{"formula": "Al1 As1 O4", "sg": "I4_1md", "xc": "PBE", "volumetric mass density [g/cm³]": 4.91, "energy above the convex hull of competing phases [meV atom⁻¹]": 74, "cohesive energy E_c [eV atom⁻¹]": 5.05, "experimental value": "Al1 As1 O4 (P3121): density 3.25 g/cm³"}
{"formula": "D022 TaAl3", "sg": "I4/mmm", "xc": "PBEsol", "volumetric mass density [g/cm³]": 6.970, "mean nearest-neighbor separation [Å]": 2.709, "unit cell dimension a [Å]": 3.831, "c-axis length [Å]": 8.502, "⟨d_NN⟩ (Ta site, 12-fold coordination) [Å]": 2.811, "experimental value": "density 7.02 g/cm³ (given as specific gravity), a = 3.851, c = 8.558 Å (D0_22)"}
{"formula": "Mg3 N9 Ti4 V2", "sg": "I4_1/a", "case": "ISPIN = 1", "xc": "r²SCAN", "volumetric mass density [g/cm³]": 4.87, "cohesive energy E_c [eV atom⁻¹]": 5.76, "density of states at the Fermi level [per eV per atom]": 0.384}
{"formula": "ordered K0.5Li0.5F", "sg": "Pna2_1", "xc": "r²SCAN", "volumetric mass density [g/cm³]": 2.50, "energy above the convex hull of competing phases [meV atom⁻¹]": 54, "cohesive energy E_c [eV atom⁻¹]": 4.04}
{"formula": "Zr6CoSb2", "sg": "P-62m", "xc": "r²SCAN", "volumetric mass density [g/cm³]": 7.38, "energy above the convex hull of competing phases [meV atom⁻¹]": -34, "cohesive energy E_c [eV atom⁻¹]": 5.49, "density of states at the Fermi level [per eV per atom]": 0.66}
{"formula": "YSc7Rh2", "sg": "Pc", "xc": "PBE", "volumetric mass density [g/cm³]": 4.40, "energy above the convex hull of competing phases [meV atom⁻¹]": 16, "cohesive energy E_c [eV atom⁻¹]": 4.86, "density of states at the Fermi level [per eV per atom]": 1.31}
{"formula": "Cl1 F4 N1 O2", "sg": "I4/mcm", "xc": "r2SCAN+D4", "volumetric mass density [g/cm³]": 2.33, "energy above the convex hull of competing phases [meV atom⁻¹]": 40}
{"formula": "ThTe3", "sg": "P21/m", "xc": "r2SCAN+rVV10", "volumetric mass density [g/cm³]": 7.15, "energy above the convex hull of competing phases [meV atom⁻¹]": -24, "cohesive energy E_c [eV atom⁻¹]": 4.61, "experimental value": "density 7.44 g/cm³ (ZrSe3 type, monoclinic, X-ray density, X-ray diffraction)"}
{"formula": "Co2 O4 Zn1", "sg": "P2/m", "xc": "r2SCAN+U", "volumetric mass density [g/cm³]": 6.18, "energy above the convex hull of competing phases [meV atom⁻¹]": 178}
{"formula": "kotulskite (PdTe)", "xc": "r²SCAN", "volumetric mass density [g/cm³]": 8.94, "cohesive energy E_c [eV atom⁻¹]": 3.54, "density of states at the Fermi level [per eV per atom]": 0.53, "experimental value": "density 9.18 g/cm³ (kotulskite, nickeline type), cohesive energy 626 kJ/mol (heats of formation)"}
{"formula": "EuMg2SbO6", "sg": "R3", "xc": "r²SCAN", "volumetric mass density [g/cm³]": 5.86, "energy above the convex hull of competing phases [meV atom⁻¹]": 70, "cohesive energy E_c [eV atom⁻¹]": 5.06}
{"formula": "Pd1 Si39", "sg": "I-4", "xc": "r²SCAN", "volumetric mass density [g/cm³]": 2.48, "cohesive energy E_c [eV atom⁻¹]": 4.63}
{"formula": "Rb2HgPdF6", "sg": "I4/m", "xc": "r²SCAN", "volumetric mass density [g/cm³]": 5.48, "energy above the convex hull of competing phases [meV atom⁻¹]": 24, "cohesive energy E_c [eV atom⁻¹]": 3.27}
{"formula": "Gd1 Mn1 Si1", "sg": "P4/nmm", "xc": "r²SCAN", "volumetric mass density [g/cm³]": 6.77, "energy above the convex hull of competing phases [meV atom⁻¹]": -35, "cohesive energy E_c [eV atom⁻¹]": 4.62, "density of states at the Fermi level [per eV per atom]": 0.37}
{"formula": "Cr2 Li5 O7", "sg": "C2/c", "xc": "r2SCAN+U+rVV10", "volumetric mass density [g/cm³]": 3.64, "energy above the convex hull of competing phases [meV atom⁻¹]": 29}
{"formula": "cubic perovskite CaNiH3", "xc": "r²SCAN", "volumetric mass density [g/cm³]": 3.94, "energy above the convex hull of competing phases [meV atom⁻¹]": -49, "cohesive energy E_c [eV atom⁻¹]": 3.27, "density of states at the Fermi level [per eV per atom]": 0.16}
{"formula": "AgVSiO5", "sg": "Imm2", "xc": "r2SCAN+U", "volumetric mass density [g/cm³]": 4.16, "energy above the convex hull of competing phases [meV atom⁻¹]": 91}
{"formula": "Bi3 Na7 O10", "sg": "C2", "xc": "r²SCAN", "volumetric mass density [g/cm³]": 5.94, "energy above the convex hull of competing phases [meV atom⁻¹]": 4, "cohesive energy E_c [eV atom⁻¹]": 3.65}
{"formula": "In1 Sb1 Te1", "sg": "P3m1", "xc": "PBE", "volumetric mass density [g/cm³]": 6.65, "energy above the convex hull of competing phases [meV atom⁻¹]": 215, "cohesive energy E_c [eV atom⁻¹]": 2.49, "density of states at the Fermi level [per eV per atom]": 0.64}
{"formula": "Ge1 Ni1 Zr1", "sg": "Pnma", "xc": "r²SCAN", "volumetric mass density [g/cm³]": 7.93, "energy above the convex hull of competing phases [meV atom⁻¹]": 33, "cohesive energy E_c [eV atom⁻¹]": 5.56, "density of states at the Fermi level [per eV per atom]": 0.17}
{"formula": "Cu1 O2 Ra1", "sg": "Cmcm", "xc": "r²SCAN", "volumetric mass density [g/cm³]": 7.73, "energy above the convex hull of competing phases [meV atom⁻¹]": -35, "cohesive energy E_c [eV atom⁻¹]": 4.51}
{"formula": "As2 Nb1 Ti3", "sg": "Immm", "xc": "r²SCAN", "volumetric mass density [g/cm³]": 6.52, "density of states at the Fermi level [per eV per atom]": 0.44}
{"formula": "Cl3 Lu1", "sg": "Pnma", "xc": "r2SCAN+D4", "volumetric mass density [g/cm³]": 4.91, "experimental value": "Cl3 Lu1 (C2/m): density 3.98 g/cm³"}
{"formula": "Hg1 In5 Pt6", "sg": "P-62m", "xc": "r2SCAN+rVV10", "volumetric mass density [g/cm³]": 13.39, "energy above the convex hull of competing phases [meV atom⁻¹]": 38, "cohesive energy E_c [eV atom⁻¹]": 4.73, "density of states at the Fermi level [per eV per atom]": 0.30}